{"compound": "orthorhombic FeCo₅Al₆", "space_group": "#65", "method": "DFT (r2SCAN)", "energy above hull [meV/atom]": 9, "cohesive energy [eV/atom]": 4.63, "states at Fermi level [per eV per atom]": 0.18, "unenhanced Sommerfeld coefficient [mJ/(mol K²)]": 5.3, "density [g/cm³]": 6.29}
{"compound": "monoclinic ZrMo₂Mn₉", "space_group": "#8", "method": "DFT (r2SCAN)", "energy above hull [meV/atom]": 157, "cohesive energy [eV/atom]": 3.72, "states at Fermi level [per eV per atom]": 0.64, "unenhanced Sommerfeld coefficient [mJ/(mol K²)]": 18.2, "density [g/cm³]": 7.59}
{"compound": "tetragonal ZrZn₁₂", "space_group": "#139", "method": "DFT (r2SCAN)", "energy above hull [meV/atom]": 0.0, "cohesive energy [eV/atom]": 1.95, "states at Fermi level [per eV per atom]": 0.27, "unenhanced Sommerfeld coefficient [mJ/(mol K²)]": 8.2, "density [g/cm³]": 7.68}
{"compound": "Cu5Zn4In", "space_group": "P4/mmm", "method": "DFT (r2SCAN)", "energy above hull [meV/atom]": 35, "cohesive energy [eV/atom]": 2.84, "states at Fermi level [per eV per atom]": 0.22, "unenhanced Sommerfeld coefficient [mJ/(mol K²)]": 5.1, "density [g/cm³]": 8.69}
{"compound": "tetragonal Ti₂CrIr", "space_group": "#123", "method": "DFT (r2SCAN)", "energy above hull [meV/atom]": 33, "cohesive energy [eV/atom]": 5.55, "states at Fermi level [per eV per atom]": 0.46, "unenhanced Sommerfeld coefficient [mJ/(mol K²)]": 4.36, "density [g/cm³]": 9.80, "formation energy with spin-orbit coupling [eV/atom]": -0.549}
{"compound": "monoclinic Pd₈Ga₂B", "space_group": "#12", "method": "DFT (r2SCAN)", "energy above hull [meV/atom]": 88, "cohesive energy [eV/atom]": 4.44, "states at Fermi level [per eV per atom]": 0.35, "unenhanced Sommerfeld coefficient [mJ/(mol K²)]": 9.1, "density [g/cm³]": 10.66}
{"compound": "hexagonal La₂Zn₆Ge₃", "space_group": "#189", "method": "DFT (r2SCAN)", "energy above hull [meV/atom]": 0.0, "cohesive energy [eV/atom]": 3.09, "states at Fermi level [per eV per atom]": 0.10, "unenhanced Sommerfeld coefficient [mJ/(mol K²)]": 2.5, "density [g/cm³]": 6.99}
{"compound": "Sc3Zn4Si2", "space_group": "P-62m", "method": "DFT (r2SCAN)", "energy above hull [meV/atom]": 0.0, "cohesive energy [eV/atom]": 3.64, "states at Fermi level [per eV per atom]": 0.32, "unenhanced Sommerfeld coefficient [mJ/(mol K²)]": 6.84, "density [g/cm³]": 5.09}